Calculated properties

* Y-Pd-Zn compound YPd3Zn2 in P6_3/mmc, hexagonal: r2SCAN width of hyperbolic range 0.00 eV, mean interband ε2 from 800 to 2500 nm 40
* Ca-Pd-Au compound Ca7Pd2Au2 in Imm2, orthorhombic: r2SCAN width of hyperbolic range 0.00 eV, mean interband ε2 from 800 to 2500 nm 35
* Ti3Au4In in P4/mmm: r2SCAN width of hyperbolic range 0.00 eV, mean interband ε2 from 800 to 2500 nm 37
* Sr-Ca-La-Cu compound SrCa2LaCu in P4/mmm, tetragonal: r2SCAN width of hyperbolic range 0.00 eV, mean interband ε2 from 800 to 2500 nm 30
* Y-Rh-Ga compound YRhGa in Pnma, orthorhombic: r2SCAN width of hyperbolic range 0.00 eV, mean interband ε2 from 800 to 2500 nm 40
* C14 SrMg2 in P63/mmc: r2SCAN width of hyperbolic range 0.00 eV, mean interband ε2 from 800 to 2500 nm 42
* Sc-Pd-Au compound ScPd6Au5 in Immm, orthorhombic: r2SCAN width of hyperbolic range 0.00 eV, mean interband ε2 from 800 to 2500 nm 35
* YSc2Rh3 in P4/mmm: r2SCAN width of hyperbolic range 0.00 eV, mean interband ε2 from 800 to 2500 nm 38
* Ca-Y-Zn compound Ca2YZn2 in P4/mbm, tetragonal: r2SCAN width of hyperbolic range 0.00 eV, mean interband ε2 from 800 to 2500 nm 38
* calcium nickel aluminum phosphide Ca2Ni7AlP3 in I-4m2, tetragonal: r2SCAN width of hyperbolic range 0.20 eV, mean interband ε2 from 800 to 2500 nm 33
* potassium platinum fluoride KPtF6 in R-3, rhombohedral: r2SCAN width of hyperbolic range 0.08 eV, mean interband ε2 from 800 to 2500 nm 0.01
* Tm2Ni2Al in Immm: r2SCAN width of hyperbolic range 0.00 eV, mean interband ε2 from 800 to 2500 nm 36
* Ba-Au-In-Al compound Ba2Au4In2Al in I4/mmm, tetragonal: r2SCAN width of hyperbolic range 0.00 eV, mean interband ε2 from 800 to 2500 nm 31
* Y-Ni-Cu compound Y2NiCu in Amm2, orthorhombic: r2SCAN width of hyperbolic range 0.00 eV, mean interband ε2 from 800 to 2500 nm 39
* Mg-Zn-Ga compound Mg2Zn3Ga8 in C2/m, monoclinic: r2SCAN width of hyperbolic range 0.00 eV, mean interband ε2 from 800 to 2500 nm 71
* Sr-Pt-In compound Sr2Pt2In3 in C2/m, monoclinic: r2SCAN width of hyperbolic range 0.00 eV, mean interband ε2 from 800 to 2500 nm 32
* Y-Ag-Ga compound Y2AgGa2 in P4/mbm, tetragonal: r2SCAN width of hyperbolic range 0.00 eV, mean interband ε2 from 800 to 2500 nm 32
* Mg-Rh-Zn compound Mg12RhZn6 in R-3, rhombohedral: r2SCAN width of hyperbolic range 0.00 eV, mean interband ε2 from 800 to 2500 nm 71
* Pt-Ag-In compound Pt12AgIn3 in P4/mmm, tetragonal: r2SCAN width of hyperbolic range 0.00 eV, mean interband ε2 from 800 to 2500 nm 52
* La-Mg-Pd-Al compound La2MgPd3Al4 in P-4m2, tetragonal: r2SCAN width of hyperbolic range 0.00 eV, mean interband ε2 from 800 to 2500 nm 37
* Ti3SbS8 in R-3m: r2SCAN+rVV10 width of hyperbolic range 0.05 eV, mean interband ε2 from 800 to 2500 nm 8.5
* Mg-Ag-Zn-Ga compound MgAg4Zn2Ga2 in C2/m, monoclinic: r2SCAN width of hyperbolic range 0.00 eV, mean interband ε2 from 800 to 2500 nm 57
* V-W-Mo compound V5WMo6 in Immm, orthorhombic: r2SCAN width of hyperbolic range 0.00 eV, mean interband ε2 from 800 to 2500 nm 35
* La4AuGa3 in Pmm2: r2SCAN width of hyperbolic range 0.00 eV, mean interband ε2 from 800 to 2500 nm 33